DFT results

| formula | space group | functional | result |
|---|---|---|---|
| Mg5Sn6 | Immm | r²SCAN | absorptive part of the interband relative permittivity at 0.5 eV 169; absorptive part of the interband relative permittivity at 0.75 eV 64; absorptive part of the interband relative permittivity at 1 eV 23; absorptive part of the interband relative permittivity at 1.25 eV 11; absorptive part of the interband relative permittivity at 1.5 eV 6.3; absorptive part of the interband relative permittivity at 2 eV 3.3 |
| La2PdTe | No. 63 | r²SCAN+rVV10 | absorptive part of the interband relative permittivity at 0.5 eV 66; absorptive part of the interband relative permittivity at 0.75 eV 39; absorptive part of the interband relative permittivity at 1 eV 18; absorptive part of the interband relative permittivity at 1.25 eV 13; absorptive part of the interband relative permittivity at 1.5 eV 8.3; absorptive part of the interband relative permittivity at 2 eV 8.5 |
| Co4Mn3Ti | No. 229 | r²SCAN | absorptive part of the interband relative permittivity at 3 eV 25; absorptive part of the interband relative permittivity at 5 eV 7.6 |
| Ta14WZr | No. 65 | r²SCAN | absorptive part of the interband relative permittivity at 0.5 eV 66; absorptive part of the interband relative permittivity at 0.75 eV 21; absorptive part of the interband relative permittivity at 1 eV 12; absorptive part of the interband relative permittivity at 1.25 eV 9.6; absorptive part of the interband relative permittivity at 1.5 eV 8.5; absorptive part of the interband relative permittivity at 2 eV 7.1 |
| NbTe4W | No. 8 | r²SCAN+rVV10 | absorptive part of the interband relative permittivity at 3 eV 12; absorptive part of the interband relative permittivity at 5 eV 12 |
| Tb2Ni2In | Cmmm | r²SCAN | absorptive part of the interband relative permittivity at 0.5 eV 62; absorptive part of the interband relative permittivity at 0.75 eV 48; absorptive part of the interband relative permittivity at 1 eV 29; absorptive part of the interband relative permittivity at 1.25 eV 24; absorptive part of the interband relative permittivity at 1.5 eV 23; absorptive part of the interband relative permittivity at 2 eV 16 |
| Au2PdSn4 | No. 166 | r²SCAN | absorptive part of the interband relative permittivity at 0.5 eV 75; absorptive part of the interband relative permittivity at 0.75 eV 54; absorptive part of the interband relative permittivity at 1 eV 57; absorptive part of the interband relative permittivity at 1.25 eV 33; absorptive part of the interband relative permittivity at 1.5 eV 26; absorptive part of the interband relative permittivity at 2 eV 24 |
| NiAuIn4 | P4/mmm | r²SCAN | absorptive part of the interband relative permittivity at 0.5 eV 57; absorptive part of the interband relative permittivity at 0.75 eV 30; absorptive part of the interband relative permittivity at 1 eV 19; absorptive part of the interband relative permittivity at 1.25 eV 12; absorptive part of the interband relative permittivity at 1.5 eV 11; absorptive part of the interband relative permittivity at 2 eV 20 |
| BaPd2Sr2 | No. 127 | r²SCAN | absorptive part of the interband relative permittivity at 3 eV 8.8; absorptive part of the interband relative permittivity at 5 eV 3.1 |
| Sc6Se3Si2Te | No. 12 | r²SCAN | absorptive part of the interband relative permittivity at 3 eV 8.8; absorptive part of the interband relative permittivity at 5 eV 8.1 |
| Pd2TiTe6 | C2/m | r²SCAN+rVV10 | absorptive part of the interband relative permittivity at 0.5 eV 32; absorptive part of the interband relative permittivity at 0.75 eV 25; absorptive part of the interband relative permittivity at 1 eV 20; absorptive part of the interband relative permittivity at 1.25 eV 23; absorptive part of the interband relative permittivity at 1.5 eV 19; absorptive part of the interband relative permittivity at 2 eV 20 |
| Al2V3W3 | No. 155 | r²SCAN | absorptive part of the interband relative permittivity at 0.5 eV 79; absorptive part of the interband relative permittivity at 0.75 eV 56; absorptive part of the interband relative permittivity at 1 eV 45; absorptive part of the interband relative permittivity at 1.25 eV 39; absorptive part of the interband relative permittivity at 1.5 eV 36; absorptive part of the interband relative permittivity at 2 eV 30 |
| In3LaNi2 | No. 191 | r²SCAN | absorptive part of the interband relative permittivity at 0.5 eV 89; absorptive part of the interband relative permittivity at 0.75 eV 57; absorptive part of the interband relative permittivity at 1 eV 29; absorptive part of the interband relative permittivity at 1.25 eV 25; absorptive part of the interband relative permittivity at 1.5 eV 21; absorptive part of the interband relative permittivity at 2 eV 15 |
| Au5Ge2Sb2 | No. 12 | r²SCAN | absorptive part of the interband relative permittivity at 0.5 eV 77; absorptive part of the interband relative permittivity at 0.75 eV 57; absorptive part of the interband relative permittivity at 1 eV 38; absorptive part of the interband relative permittivity at 1.25 eV 33; absorptive part of the interband relative permittivity at 1.5 eV 27; absorptive part of the interband relative permittivity at 2 eV 22 |
| Ga3Zn5 | No. 119 | r²SCAN | absorptive part of the interband relative permittivity at 3 eV 7.9; absorptive part of the interband relative permittivity at 5 eV 1.3 |
| Cu2Ga2NiPdZr2 | No. 115 | r²SCAN | absorptive part of the interband relative permittivity at 3 eV 14; absorptive part of the interband relative permittivity at 5 eV 12 |
| AsCaPt | No. 187 | r²SCAN | absorptive part of the interband relative permittivity at 3 eV 5.7; absorptive part of the interband relative permittivity at 5 eV 6.6 |
| O5PTe | No. 62 | r²SCAN | absorptive part of the interband relative permittivity at 0.5 eV 5.7; absorptive part of the interband relative permittivity at 0.75 eV 1.9; absorptive part of the interband relative permittivity at 1 eV 0.93; absorptive part of the interband relative permittivity at 1.25 eV 0.47; absorptive part of the interband relative permittivity at 1.5 eV 0.27; absorptive part of the interband relative permittivity at 2 eV 0.14 |
| NbRuP | Pnma | r²SCAN | absorptive part of the interband relative permittivity at 0.5 eV 32; absorptive part of the interband relative permittivity at 0.75 eV 30; absorptive part of the interband relative permittivity at 1 eV 36; absorptive part of the interband relative permittivity at 1.25 eV 37; absorptive part of the interband relative permittivity at 1.5 eV 37; absorptive part of the interband relative permittivity at 2 eV 31 |
| Ca4PdAg | C2/c | r²SCAN | absorptive part of the interband relative permittivity at 0.5 eV 90; absorptive part of the interband relative permittivity at 0.75 eV 52; absorptive part of the interband relative permittivity at 1 eV 28; absorptive part of the interband relative permittivity at 1.25 eV 19; absorptive part of the interband relative permittivity at 1.5 eV 13; absorptive part of the interband relative permittivity at 2 eV 5.8 |
| Ag4Ga3La2Sn | No. 115 | r²SCAN | absorptive part of the interband relative permittivity at 0.5 eV 51; absorptive part of the interband relative permittivity at 0.75 eV 37; absorptive part of the interband relative permittivity at 1 eV 22; absorptive part of the interband relative permittivity at 1.25 eV 26; absorptive part of the interband relative permittivity at 1.5 eV 20; absorptive part of the interband relative permittivity at 2 eV 15 |
| CaNbRu2 | P4/mmm | r²SCAN | absorptive part of the interband relative permittivity at 0.5 eV 33; absorptive part of the interband relative permittivity at 0.75 eV 26; absorptive part of the interband relative permittivity at 1 eV 24; absorptive part of the interband relative permittivity at 1.25 eV 26; absorptive part of the interband relative permittivity at 1.5 eV 22; absorptive part of the interband relative permittivity at 2 eV 23 |
| FeNb3S6 | No. 182 | r²SCAN | absorptive part of the interband relative permittivity at 3 eV 12; absorptive part of the interband relative permittivity at 5 eV 11 |
| N4Sc3Zr | No. 65 | r²SCAN | absorptive part of the interband relative permittivity at 0.5 eV 0.09; absorptive part of the interband relative permittivity at 0.75 eV 2.1; absorptive part of the interband relative permittivity at 1 eV 1.1; absorptive part of the interband relative permittivity at 1.25 eV 0.35; absorptive part of the interband relative permittivity at 1.5 eV 0.15; absorptive part of the interband relative permittivity at 2 eV 0.05 |
| Au6Mg2Sn | No. 12 | r²SCAN | absorptive part of the interband relative permittivity at 3 eV 7.4; absorptive part of the interband relative permittivity at 5 eV 4.2 |
| Hf3NiPd2Al3 | P-62m | r²SCAN | absorptive part of the interband relative permittivity at 0.5 eV 9.7; absorptive part of the interband relative permittivity at 0.75 eV 32; absorptive part of the interband relative permittivity at 1 eV 38; absorptive part of the interband relative permittivity at 1.25 eV 35; absorptive part of the interband relative permittivity at 1.5 eV 30; absorptive part of the interband relative permittivity at 2 eV 26 |
| Fe2IrTi | No. 123 | r²SCAN | absorptive part of the interband relative permittivity at 0.5 eV 57; absorptive part of the interband relative permittivity at 0.75 eV 47; absorptive part of the interband relative permittivity at 1 eV 37; absorptive part of the interband relative permittivity at 1.25 eV 37; absorptive part of the interband relative permittivity at 1.5 eV 35; absorptive part of the interband relative permittivity at 2 eV 32 |
| Al3PtY | No. 107 | r²SCAN | absorptive part of the interband relative permittivity at 3 eV 14; absorptive part of the interband relative permittivity at 5 eV 8.3 |
| AlCuRu | No. 65 | r²SCAN | absorptive part of the interband relative permittivity at 3 eV 12; absorptive part of the interband relative permittivity at 5 eV 5.8 |
| Au4Cu4Zn | No. 139 | r²SCAN | absorptive part of the interband relative permittivity at 3 eV 8.1; absorptive part of the interband relative permittivity at 5 eV 5.0 |
| B2HfMn2 | No. 139 | r²SCAN | absorptive part of the interband relative permittivity at 0.5 eV 25; absorptive part of the interband relative permittivity at 0.75 eV 26; absorptive part of the interband relative permittivity at 1 eV 41; absorptive part of the interband relative permittivity at 1.25 eV 25; absorptive part of the interband relative permittivity at 1.5 eV 24; absorptive part of the interband relative permittivity at 2 eV 27 |
| GaMg6Pd2 | No. 71 | r²SCAN | absorptive part of the interband relative permittivity at 3 eV 6.5; absorptive part of the interband relative permittivity at 5 eV 2.7 |